Calculated properties

When HfSnS2 (R-3m) is calculated with r²SCAN, the maximum ρλ over the transport axes is 24.6 ×10⁻¹⁶ Ω m².
We ran r²SCAN on GdRhSi (Pnma) and found that its maximum ρλ over the transport axes is 49.1 ×10⁻¹⁶ Ω m².
When intermetallic PdCu5 (Amm2) is calculated with r²SCAN, the maximum ρλ over the transport axes is 9.65 ×10⁻¹⁶ Ω m².
We ran r²SCAN on the platinum rhodium silicide Pt2RhSi (C2/m) and found that its maximum ρλ over the transport axes is 18.9 ×10⁻¹⁶ Ω m².
When V2CrNiIr2Al2 (P-4m2) is calculated with r²SCAN, the maximum ρλ over the transport axes is 18.6 ×10⁻¹⁶ Ω m² and the spin polarization of the current is 35 %.
When Ge3SbTe6 (P21/m) is calculated with r2SCAN+rVV10, the maximum ρλ over the transport axes is 155 ×10⁻¹⁶ Ω m².
When the yttrium gallium telluride Y4GaTe3 (Cmmm) is calculated with r2SCAN+rVV10, the maximum ρλ over the transport axes is 30.0 ×10⁻¹⁶ Ω m².
When the terbium aluminum germanide TbAl2Ge2 (P-3m1) is calculated with r²SCAN, the maximum ρλ over the transport axes is 90.3 ×10⁻¹⁶ Ω m².
When intermetallic MgNb3Ir4 (P4/mmm) is calculated with r²SCAN, the maximum ρλ over the transport axes is 9.72 ×10⁻¹⁶ Ω m².
We ran r²SCAN on intermetallic Th2Zn17 (R-3m) and found that its maximum ρλ over the transport axes is 24.1 ×10⁻¹⁶ Ω m².
We ran r²SCAN on intermetallic Cu6GaSn (P-6m2) and found that its maximum ρλ over the transport axes is 8.89 ×10⁻¹⁶ Ω m².
We ran r²SCAN on Y4RhSe2S (P2/m) and found that its maximum ρλ over the transport axes is 26.4 ×10⁻¹⁶ Ω m².
When the molybdenum carbide Mo5C2 (C2/c) is calculated with r²SCAN, the maximum ρλ over the transport axes is 17.1 ×10⁻¹⁶ Ω m².
When Mg4Pt2In3 (C2/m) is calculated with r²SCAN, the maximum ρλ over the transport axes is 26.2 ×10⁻¹⁶ Ω m².
We ran r²SCAN on Sr2Rh3 (Cmce) and found that its maximum ρλ over the transport axes is 103 ×10⁻¹⁶ Ω m².
We ran r²SCAN on Ba3LaNb2O9 (P-3m1) and found that its maximum ρλ over the transport axes is 36.5 ×10⁻¹⁶ Ω m² and its spin polarization of the current is 17 %.
We ran r²SCAN on intermetallic Pt9AuGa2 (P4/mmm) and found that its maximum ρλ over the transport axes is 16.3 ×10⁻¹⁶ Ω m².
When Sc2AgZn6 (P6/mmm) is calculated with r²SCAN, the maximum ρλ over the transport axes is 19.5 ×10⁻¹⁶ Ω m².
When intermetallic BaAu2Sn (R-3m) is calculated with r²SCAN, the maximum ρλ over the transport axes is 131 ×10⁻¹⁶ Ω m².
We ran r²SCAN on Hf6CO (C2/m) and found that its maximum ρλ over the transport axes is 32.1 ×10⁻¹⁶ Ω m².
When intermetallic Hf2Mo3Cr (R-3m) is calculated with r²SCAN, the maximum ρλ over the transport axes is 36.3 ×10⁻¹⁶ Ω m².
We ran r²SCAN on intermetallic Ta3VW (C2/m) and found that its maximum ρλ over the transport axes is 15.7 ×10⁻¹⁶ Ω m².
We ran r²SCAN on YPdCuGa2 (I-4m2) and found that its maximum ρλ over the transport axes is 11.2 ×10⁻¹⁶ Ω m².
We ran r²SCAN on Mg3Ag3Ga8 (Immm) and found that its maximum ρλ over the transport axes is 24.0 ×10⁻¹⁶ Ω m².